Crystal  Space group  lab value  Method  Remark  Result
Nd2InTe  R-3m  -  r²SCAN  -  ρ_calc 6.77 g cm⁻³; E_compound − E_competing phases 80 meV per atom; Fermi-level density of states 0.47 per eV per atom
VMg2BiO6  Cmcm  density 5.093 g/cm³ (single crystal, calculated from X-ray cell, single-crystal X-ray diffraction)  r²SCAN+rVV10  -  ρ_calc 5.13 g cm⁻³; E_compound − E_competing phases 8 meV per atom; cohesive energy Ec 5.34 eV atom⁻¹
cadmium tin phosphide  Pmn21  CdSnP2 (chalcopyrite, I-42d): density 4.85 g/cm³ (298 K, X-ray)  r²SCAN  -  ρ_calc 4.720 g cm⁻³; average nearest-neighbour interatomic distance 2.492 Å
CsCl-type thallium bromide  -  density 7.56 g/cm³ (CsCl type), cohesive energy 2.4 eV per atom  r²SCAN+rVV10  -  ρ_calc 7.68 g cm⁻³; cohesive energy Ec 2.87 eV atom⁻¹
amorphous W–Y (69 at.% W and 31 at.% Y)  -  -  r²SCAN  a learned potential made the glass  volumetric mass density 12.256 g cm⁻³; CN_avg 12.417; bond length averaged over all bonds 3.084 Å; formation energy per atom (E_form) 0.451 eV atom⁻¹
amorphous W–Ir (63 at.% W and 37 at.% Ir)  -  -  r²SCAN  a learned potential made the glass; some cells are partly ordered  density d 19.6 g cm⁻³
aluminum diboride  P6/mmm  density 3.17 g/cm³ (hexagonal, X-ray)  r²SCAN+rVV10  -  ρ_calc 3.19 g cm⁻³; E_compound − E_competing phases 16 meV per atom; cohesive energy Ec 5.50 eV atom⁻¹; Fermi-level density of states 0.12 per eV per atom
AlYSiO5  P21/c  -  r²SCAN  -  ρ_calc 3.76 g cm⁻³; cohesive energy Ec 6.70 eV atom⁻¹
Hg2OS  P1  -  r²SCAN+rVV10  -  ρ_calc 9.11 g cm⁻³; E_compound − E_competing phases 15 meV per atom; cohesive energy Ec 2.40 eV atom⁻¹; Fermi-level density of states 0.07 per eV per atom
Ta6TeSe2  C2/m  -  r²SCAN+D4  -  ρ_calc 12.44 g cm⁻³; E_compound − E_competing phases 8 meV per atom; Fermi-level density of states 0.67 per eV per atom
ZrAl2Er2Ba5O13  P63/mmc  -  r²SCAN  -  ρ_calc 5.97 g cm⁻³
W2Si  P4/nmm  -  r²SCAN  -  ρ_calc 14.89 g cm⁻³; E_compound − E_competing phases 8 meV per atom; Fermi-level density of states 0.23 per eV per atom